Computed values

Formula, Space group, System, Functional, Remark, Result
Ca2ScSbO6, P21/c, "F on O's site, site 4e at 0.16 0.03 0.26", r2SCAN with HSE06 band edges, -, (1+/1−) level relative to the valence band maximum 4.32 eV; (1+/1−) level's depth below the conduction band minimum 1.46 eV
NaP15, P-1, "O on P's site, site 2i at 0.11 0.91 0.35", r2SCAN+rVV10 with HSE06 band edges, -, (1+/0) level relative to the valence band maximum 1.30 eV; (1+/0) level's depth below the conduction band minimum 0.74 eV; (0/1−) level relative to the valence band maximum 1.34 eV; (0/1−) level's depth below the conduction band minimum 0.70 eV
amorphous WO3, -, "interstitial Ti, mean over sites", HSE, this method failed its lab check; a learned potential made the glass, (4+/3+) level relative to the valence band maximum 2.85 eV; (4+/3+) level's depth below the conduction band minimum 0.91 eV
Ga(IO3)3, P63, "N on O's site, site 6c at 0.13 0.55 0.79", HSE, -, (3+/2+) level relative to the valence band maximum 0.82 eV; (3+/2+) level's depth below the conduction band minimum 4.09 eV; (2+/1+) level relative to the valence band maximum 1.18 eV; (2+/1+) level's depth below the conduction band minimum 3.72 eV; (1+/0) level relative to the valence band maximum 1.25 eV; (1+/0) level's depth below the conduction band minimum 3.66 eV